Calculated properties

compound  symmetry  theory  remark  result
Mg4AlPS4  I-4  r²SCAN  -  unit cell volume (Z = 2) 449.2 Å³
HgAlSe  P-6m2  r²SCAN+rVV10  -  unit cell volume (6 atoms) 161.7 Å³
W2NbCN2  P3m1  GGA-PBE  -  unit cell volume 63.78 Å³; number of formula units Z 1
Ni6SiSe2  I4mm  GGA-PBEsol  -  unit cell volume (18 atoms) 226.4 Å³; volume per atom 12.58 Å³
SbNb2BiO10  Pm  PET-OMAD-S (machine-learned potential)  -  unit cell volume (14 atoms) 196.9 Å³
CaFe2HfO6  R32  SevenNet-0 (machine-learned potential)  -  unit cell volume (hexagonal axes, Z = 3) 343.1 Å³
neptunium triiodide  P63/m  GGA-PBEsol  not the ground state  unit cell volume 286.6 Å³; number of atoms in the cell 8; volume per atom 35.83 Å³
InGa4AlP6  P3m1  r²SCAN  -  unit cell volume 254.2 Å³; number of formula units Z 1; volume per atom 21.18 Å³